{"formula": "Au₂Ga₂Bi", "sg": "P3̄m1", "xc": "r2SCAN", "net moment per formula unit [μB]": 0.00}
{"formula": "CaMnTi₈(PO₄)₁₂", "sg": "R3̄", "xc": "r2SCAN+U", "remark": "the magnetic order is undecided", "magnetic moment [μB/formula unit]": 5.00}
{"formula": "Be2PoTe", "sg": "I-42d", "xc": "r2SCAN+rVV10", "magnetic moment [μB/formula unit]": 0.00}
{"formula": "Re3SiAs6", "sg": "R-3m", "xc": "r2SCAN+rVV10", "magnetic moment [μB per formula unit]": 0.00}
{"formula": "MoCo2Ni", "sg": "I4/mmm", "xc": "r2SCAN", "magnetic moment [μB per formula unit]": 0.00}
{"formula": "MgCuGa", "sg": "Imma", "xc": "r2SCAN", "magnetic moment [μB per formula unit]": 0.00}
{"formula": "Ba₃PbO₄", "sg": "R3m", "xc": "r2SCAN+rVV10", "total magnetic moment [μB/formula unit]": 0.00}
{"formula": "MgCr₂TaO₆", "sg": "R3", "xc": "r2SCAN", "remark": "doubtful: the run may have ended in a false, metastable or unconverged electronic or spin state; another spin order may be lower", "total magnetic moment [μB per formula unit]": 5.00}
{"formula": "Ni₉FeSn₂", "sg": "Immm", "xc": "rVV10", "remark": "another spin order may be lower", "magnetic moment [μB per formula unit]": 4.38}
{"formula": "La₂GaGe₂", "sg": "P4/mbm", "xc": "r2SCAN", "net magnetic moment [μB/formula unit]": 0.00}
{"formula": "Tl3La2US6", "sg": "C2/m", "xc": "r2SCAN+rVV10", "net magnetic moment [μB per formula unit]": 0.00}
{"formula": "L21 Ni₂TiGa", "xc": "BEEF-vdW", "magnetic moment [μB per formula unit]": 0.00}
{"formula": "RhPtNiGa", "sg": "F4̄3m", "xc": "HSE06", "remark": "another spin order may be lower", "total magnetic moment per formula unit [μB]": 1.33}
{"formula": "InWN₂", "sg": "P6̄m2", "xc": "PBEsol", "magnetic moment [μB/formula unit]": 0.00}
{"formula": "Mn₂V₃AlS₈", "sg": "R3̄m", "xc": "PBEsol", "remark": "another spin order may be lower", "net magnetic moment [μB per formula unit]": 3.91}
{"formula": "KTmO2", "sg": "R-3m", "xc": "HSE06", "remark": "4f moments left out", "magnetic moment [μB/formula unit]": 0.00}